Simulation summary

When Au1 F5 Ni1 [C2/c] is calculated with r²SCAN+U, the Néel temperature TN is 13 K, the mean-field estimate of the ordering temperature is 20 K, the Curie-Weiss temperature θCW is -20 K, the magnon band width is 5.1 meV, the maximum spin wave speed c_max is 2.9 km/s and the slowest spin-wave velocity vsw is 1.2 km/s. When CaFeGe2O6 [C2/c] is calculated with r²SCAN+U, the Néel temperature TN is 21 K, the mean-field estimate of the ordering temperature is 37 K, the Curie-Weiss temperature θCW is 17 K, the magnon band width is 8.2 meV, the maximum spin wave speed c_max is 1.0 km/s and the slowest spin-wave velocity vsw is 0.80 km/s. When Co3 O14 P4 [P1̄] is calculated with r²SCAN+U, the Néel temperature TN is 53 K, the mean-field estimate of the ordering temperature is 105 K, the Curie-Weiss temperature θCW is -80 K, the magnon band width is 18 meV and the maximum spin wave speed c_max is 1.4 km/s. We ran r2SCAN meta-GGA on Cr1 Mo1 O3 [R3̄] and found that its Néel temperature TN is 819 K, its mean-field estimate of the ordering temperature is 1760 K, its Curie-Weiss temperature θCW is -802 K and its magnon band width is 447 meV. When Cs1 F6 Os1 [R3̄m] is calculated with r2SCAN meta-GGA, the Néel temperature TN is 2.6 K, the mean-field estimate of the ordering temperature is 3.5 K, the Curie-Weiss temperature θCW is -3.7 K, the magnon band width is 0.61 meV and the maximum spin wave speed c_max is 0.30 km/s. We ran r²SCAN+U on BiCrO4 [Cmmm] and found that its Néel temperature TN is 25 K, its mean-field estimate of the ordering temperature is 47 K, its Curie-Weiss temperature θCW is -10 K, its magnon band width is 19 meV, its maximum spin wave speed c_max is 3.5 km/s and its slowest spin-wave velocity vsw is 1.4 km/s. When Ge1 O6 Pd1 Te1 [P3̄1c] is calculated with r2SCAN meta-GGA, the Néel temperature TN is 113 K, the mean-field estimate of the ordering temperature is 154 K, the Curie-Weiss temperature θCW is -152 K, the magnon band width is 43 meV, the maximum spin wave speed c_max is 29 km/s and the slowest spin-wave velocity vsw is 22 km/s. Experimentally, NiCl2 (R-3m) has a Néel temperature of 52 K (heat capacity maximum) and a Curie-Weiss temperature of 68 K (hexagonal). We ran r²SCAN+U+rVV10 on CdCl2-type NiCl2 [R-3m] and found that its Néel temperature TN is 40 K, its mean-field estimate of the ordering temperature is 73 K, its Curie-Weiss temperature θCW is 64 K, its magnon band width is 31 meV and its maximum spin wave speed c_max is 1.1 km/s. We ran r2SCAN meta-GGA on C1 Cu1 Fe1 Y2 [P4/mmm] and found that its Néel temperature TN is 562 K, its mean-field estimate of the ordering temperature is 921 K, its magnon band width is 378 meV, its maximum spin wave speed c_max is 81 km/s and its slowest spin-wave velocity vsw is 53 km/s. When Ca1 Co1 O4 Sr1 [P1̄] is calculated with r²SCAN+U, the Néel temperature TN is 30 K, the mean-field estimate of the ordering temperature is 61 K and the Curie-Weiss temperature θCW is -32 K. We ran r²SCAN+U on BiCrGeO5 [P-1] and found that its Néel temperature TN is 19 K, its mean-field estimate of the ordering temperature is 28 K, its Curie-Weiss temperature θCW is -10 K, its magnon band width is 5.7 meV, its maximum spin wave speed c_max is 1.9 km/s and its slowest spin-wave velocity vsw is 1.1 km/s. Experimentally, KCrF3 (I4/mcm) has a Néel temperature of 46 K (magnetic susceptibility) and a Curie-Weiss temperature of 0 K (fitted 85-350 K). We ran r²SCAN+U on KCrF3 [I4/mcm] and found that its Néel temperature TN is 95 K, its mean-field estimate of the ordering temperature is 158 K, its Curie-Weiss temperature θCW is 125 K, its magnon band width is 39 meV and its maximum spin wave speed c_max is 3.0 km/s. We ran r²SCAN+U on MnGaF5·2H2O [Imma] and found that its Néel temperature TN is 2.3 K, its mean-field estimate of the ordering temperature is 3.2 K, its Curie-Weiss temperature θCW is -3.3 K, its magnon band width is 0.35 meV, its maximum spin wave speed c_max is 0.19 km/s and its slowest spin-wave velocity vsw is 0.13 km/s. When Co1 In1 O5 Sr2 [Cmc2₁] is calculated with r2SCAN meta-GGA, the Néel temperature TN is 90 K, the mean-field estimate of the ordering temperature is 418 K, the Curie-Weiss temperature θCW is -392 K, the magnon band width is 59 meV and the maximum spin wave speed c_max is 29 km/s. We ran r²SCAN+U on F8 Na2 Ni1 Rh1 [Cmmm] and found that its Néel temperature TN is 11 K, its mean-field estimate of the ordering temperature is 25 K, its Curie-Weiss temperature θCW is 15 K, its magnon band width is 18 meV, its maximum spin wave speed c_max is 1.4 km/s and its slowest spin-wave velocity vsw is 0.54 km/s. In experiments on La2CuO4 (I4/mmm), the Néel temperature is 325 K (K2NiF4 type). We ran r2SCAN meta-GGA on T-La₂CuO₄ [I4/mmm] and found that its Néel temperature TN is 256 K, its mean-field estimate of the ordering temperature is 475 K, its magnon band width is 520 meV and its maximum spin wave speed c_max is 170 km/s. When Ir1 Ni1 O4 [Cmmm] is calculated with r2SCAN meta-GGA, the Néel temperature TN is 354 K, the mean-field estimate of the ordering temperature is 502 K, the magnon band width is 356 meV and the maximum spin wave speed c_max is 53 km/s. We ran r²SCAN+U+rVV10 on Cl9 Cs3 Na1 V2 [C2/m] and found that its Néel temperature TN is 22 K, its mean-field estimate of the ordering temperature is 100 K, its Curie-Weiss temperature θCW is 65 K and its magnon band width is 54 meV. When Ruddlesden–Popper Na₂Gd₂Ti₃O₁₀ is calculated with r2SCAN meta-GGA, the Néel temperature TN is 2.0 K, the mean-field estimate of the ordering temperature is 3.6 K, the Curie-Weiss temperature θCW is -4.8 K, the magnon band width is 0.27 meV and the maximum spin wave speed c_max is 0.11 km/s. When Ga1 Ir1 V2 [Immm] is calculated with r2SCAN meta-GGA (remark: The state that began with all its spins parallel has lost its moments, and lies 22 meV per spin above this order in r2SCAN, which is far less than parallel spins do in the model. So its spins don't follow the model, and none of these values can be relied on), the Néel temperature TN is 596 K, the mean-field estimate of the ordering temperature is 940 K, the Curie-Weiss temperature θCW is -1020 K and the magnon band width is 587 meV. When Cd1 Cl5 Co1 K1 [C2/c] is calculated with r²SCAN+U+rVV10, the Néel temperature TN is 1.9 K, the mean-field estimate of the ordering temperature is 2.7 K, the Curie-Weiss temperature θCW is -2.7 K, the magnon band width is 0.47 meV, the maximum spin wave speed c_max is 0.37 km/s and the slowest spin-wave velocity vsw is 0.10 km/s. We ran r²SCAN+U+rVV10 on Mn2 O6 Pd1 [P3̄1m] and found that its Néel temperature TN is 54 K, its mean-field estimate of the ordering temperature is 78 K, its Curie-Weiss temperature θCW is -42 K, its magnon band width is 15 meV, its maximum spin wave speed c_max is 5.7 km/s and its slowest spin-wave velocity vsw is 1.2 km/s. When alpha-KGdW₂O₈ is calculated with r2SCAN meta-GGA, the Néel temperature TN is 0.42 K, the mean-field estimate of the ordering temperature is 0.84 K, the Curie-Weiss temperature θCW is -0.77 K, the magnon band width is 0.069 meV, the maximum spin wave speed c_max is 0.035 km/s and the slowest spin-wave velocity vsw is 0.02 km/s. When I3 O1 W1 [P4₂/mnm] is calculated with r²SCAN+U+rVV10, the Néel temperature TN is 47 K, the mean-field estimate of the ordering temperature is 102 K, the Curie-Weiss temperature θCW is 88 K, the magnon band width is 98 meV, the maximum spin wave speed c_max is 6.4 km/s and the slowest spin-wave velocity vsw is 3.6 km/s.